1. MnSb₂O₄ (Pbcn): r2SCAN+U unit cell volume (28 atoms) 461.7 Å³